First-principles data

monoclinic Mo₂SiTeSe₃S₂ in P2₁/c by DFT-r2SCAN => magnetic moment 0.00 μB/formula unit
tetragonal VLaO₄ in I4₁/a by DFT-r2SCAN => total spin moment 0.00 μB/formula unit
tetragonal Al₂AuFe in P4/mmm by DFT-r2SCAN => total magnetic moment per formula unit 0.00 μB
orthorhombic SbFeO₃ in Pnma by DFT-r2SCAN (remark: not the ground state) => net magnetic moment 4.98 μB/formula unit
ScGe2 in Cmcm by DFT-r2SCAN => net magnetic moment 0.00 μB per formula unit
tetragonal GaFeV₂N in P4/mmm by DFT (LDA) (remark: another spin order may be lower) => net magnetic moment 1.55 μB per formula unit
NbTcAl in Cmcm by DFT-r2SCAN => total spin moment per formula unit 0.00 μB
ferberite (WFeO₄) by DFT-PBEsol (remark: in its own antiferromagnetic order) => total moment μ_tot 0.00 μB per formula unit
TlFeCr2O8 in C2/m by DFT-r2SCAN => total spin moment per formula unit 0.00 μB
FeIr3 in P63/mmc by DFT-r2SCAN => magnetic moment per formula unit 0.00 μB
orthorhombic Hf₄FeI₄ in Ibam by r2SCAN+rVV10 => net magnetic moment 0.00 μB per formula unit
tetragonal Hf₂CrO₆ in P4₂/mnm by DFT-PBE => total spin moment 2.00 μB/formula unit